DFT results

We ran DFT-r2SCAN on Y4Fe4In in C2/m and found that its unscreened plasma frequency is 1.61 eV, its v<sub>F</sub>,rms is 1.71 ×10⁵ m/s, its ρλ is 34.9 ×10⁻¹⁶ Ω m², its minimum unscreened plasma frequency is 1.49 eV, its highest plasma frequency ω<sub>p</sub> in any direction is 1.73 eV and its ρλ product along the best axis is 31.0 ×10⁻¹⁶ Ω m².
When CuAuAl2Te4 in I-4 is calculated with r2SCAN+rVV10, the averaged Cu self-IFC is 65 N/m, the averaged Au self-IFC is 55 N/m, the averaged Al self-IFC is 134 N/m and the averaged Te self-IFC is 133 N/m.
When hexagonal CrMgN<sub>2</sub> in P6<sub>3</sub>/mmc (T = 600 K) is calculated with DFT-r2SCAN, the frequency ω at which the normalized cumulative κ<sub>L</sub> of 100 nm grains reaches 50% is 235 cm-1 and the frequency ω at which the normalized cumulative κ<sub>L</sub> of 100 nm grains reaches 90% is 430 cm-1.
When F incorporated on the O sublattice in B<sub>2</sub>O<sub>3</sub>-II (Wyck. 4a, frac. coords. 0 0.25 0.93, most defect-favoring growth limit) is calculated with r2SCAN with HSE06 band edges (remark: further charges may be stable), the defect formation energy at the valence band maximum (q = +1) is -3.21 eV and the defect formation energy at the valence band maximum (q = -1) is 8.58 eV.
When Ag2HgSnTeSe3 in Cm is calculated with DFT-HSE06, the calculated direct band gap is 0.28 eV and the calculated band gap in the presence of spin-orbit coupling is 0.21 eV.
We ran r2SCAN+rVV10 on triclinic CuP<sub>10</sub> in P-1 and found that its stiffness coefficient c<sub>44</sub> is 39.0 GPa, its stiffness coefficient c<sub>55</sub> is 11.3 GPa, its stiffness coefficient c<sub>66</sub> is 14.2 GPa, its stiffness coefficient c<sub>14</sub> is 2.1 GPa, its stiffness coefficient c<sub>15</sub> is -0.8 GPa and its stiffness coefficient c<sub>16</sub> is -3.6 GPa.
We ran r2SCAN+U on MgFeTi(PO4)3 in R3c and found that its effective mass of holes in the a–b plane is 1.9 m0 and its m<sub>h</sub>* along c is 14 m0.
We ran r2SCAN+rVV10 on monoclinic Zr<sub>4</sub>PTe<sub>5</sub> in C2/m and found that its 5p orbital population per Te atom (occupied states) is 4.4 and its occupied Te 5p band centre relative to E<sub>F</sub> is -2.78 eV.
When monoclinic Cu<sub>2</sub>Rb<sub>2</sub>CsCl<sub>6</sub> in C2/m is calculated with r2SCAN+rVV10, the magnetization is 0.033 T and the spin polarization at the Fermi level is -100 %.
When rhombohedral AlSc<sub>3</sub>O<sub>6</sub> in R3 is calculated with DFT-HSE06, the calculated direct band gap is 6.37 eV.
We ran DFT-HSE06 on triclinic AuGdLa<sub>2</sub>O<sub>6</sub> in P-1 and found that its calculated band gap E<sub>g</sub> is 3.42 eV.
When C8H6CdClN3O3S in P21 is calculated with r2SCAN+rVV10 (remark: without LO-TO splitting), the ω<sub>max</sub>(Γ) is 3219 cm-1.
We ran G0W0+BSE on tetragonal BeH<sub>2</sub> in I-42d and found that its exciton binding energy (lowest direct state) is 0.876 eV, its energy of the lowest optically active exciton is 8.018 eV and its refractive index at 589 nm including excitonic effects is 1.792. In experiments on BeH2 (phase not stated), the refractive index is 1.648 (at 589 nm).
When monoclinic Ga<sub>2</sub>Ag<sub>2</sub>SSe<sub>3</sub> in C2 is calculated with PET-OMat-S (machine-learned potential), the atomic volume is 24.8 Å^3/atom.
We ran r2SCAN+U on cubic perovskite NiSrO<sub>3</sub> and found that its spectral reflectance R(λ) at 450 nm is 28 %, its spectral reflectance R(λ) at 550 nm is 26 %, its spectral reflectance R(λ) at 633 nm is 46 % and its spectral reflectance R(λ) at 650 nm is 46 %.
We ran HSE06+D3 on HfTi2S6 in R-3 (remark: without LO-TO splitting) and found that its ω<sub>max</sub>(Γ) is 380 cm-1.